Computed values

MnFe$_2$ZnN (space group P4/mmm), +2% biaxial strain in the (110) plane by HSE06 → net magnetization 1.73 μB/atom
Ta$_2$Nb$_5$Cr (space group Pbam) by r2SCAN → net magnetization 0.00 μB/atom
CoCu$_2$GeAs$_3$ (space group P2/c) by r²SCAN+rVV10 → net magnetization 0.00 μB/atom
RbZn(SO$_4$)Cl (space group P2$_1$/c) by r2SCAN → net magnetization 0.00 μB/atom
TiTaFePt (space group F-43m), on the lattice of TiTaFeCo by r2SCAN → net magnetization 0.38 μB/atom
TaCo$_2$ (space group Fd$\bar{3}$m), -4.5% uniaxial strain along [111], other dimensions held by PBEsol → net magnetization 0.15 μB/atom
Mg$_4$Rh$_7$P$_6$ (space group Im$\bar{3}$m) by r2SCAN → net magnetization 0.00 μB/atom
Ba$_4$Zn (space group I4/mmm) by r2SCAN → net magnetization 0.00 μB/atom
Ra3IrO6 (space group C2/m) by r2SCAN → net magnetization 0.00 μB/atom
GeVSe$_4$ (space group P2/m) by r²SCAN+rVV10 → net magnetization 0.00 μB/atom
Mn3Si4 (space group I4/mmm) by r2SCAN → net magnetization 0.12 μB/atom
W$_3$FeB$_4$ (space group Pmm2) by r2SCAN → net magnetization 0.00 μB/atom
La5Sn3 (space group I4/mcm) by r2SCAN → net magnetization 0.41 μB/atom
CrPSeS$_3$ (space group C2/m) by r²SCAN+rVV10 → net magnetization 0.00 μB/atom
Y6Co4NiPd (space group I4/mmm), -1.2% uniaxial strain along [100] by r²SCAN+rVV10 → net magnetization 0.19 μB/atom
LiYTi$_2$O$_6$ (space group Pmc2$_1$) by r2SCAN → net magnetization 0.00 μB/atom
PtGeTe (space group P2$_1$3) by optB86b-vdW → net magnetization 0.00 μB/atom
ReOsB$_3$ (space group Pnnm) by r2SCAN → net magnetization 0.00 μB/atom
Sr$_4$Nb$_2$O$_9$ (space group P2$_1$/c) by HSE06 → net magnetization 0.00 μB/atom
RbCaVI2Cl4 (space group C2), spins ferromagnetic by PBEsol → net magnetization 0.22 μB/atom
Tl$_3$BaMn$_2$F$_9$ (space group P$\bar{3}$m1) by r²SCAN+U → net magnetization 0.00 μB/atom
full-Heusler Pd$_2$TiSn by RPBE → net magnetization 0.00 μB/atom
LiFeCl$_4$ (space group Cmmm) by HSE06 → net magnetization 0.00 μB/atom
honeycomb lithium iridate by HSEsol (remark: in its own antiferromagnetic order) → net magnetization 0.00 μB/atom
KNpCl6 (space group P-31c) by r²SCAN+rVV10 → net magnetization 0.00 μB/atom
YFe$_2$C$_6$ (space group P6/mmm), on the lattice of YFe2O6 by HSEsol → net magnetization 0.79 μB/atom
RbLi2MnCl6 (space group P1) by r²SCAN+U+rVV10 → net magnetization 0.40 μB/atom
LaV$_2$O$_6$ (space group C2/m) by vdW-DF → net magnetization 0.11 μB/atom
Y$_6$GaAs$_2$ (space group P$\bar{6}$2m) by r²SCAN+rVV10 → net magnetization 0.67 μB/atom
MnPd2In (space group Fm-3m), +3% biaxial strain in the (001) plane by LDA (VWN) → net magnetization 1.03 μB/atom
SrCa$_2$(CO$_3$)$_3$ (space group P31c) by r2SCAN → net magnetization 0.00 μB/atom
K$_5$PuO$_5$ (space group C2/c) by r²SCAN+U → net magnetization 0.27 μB/atom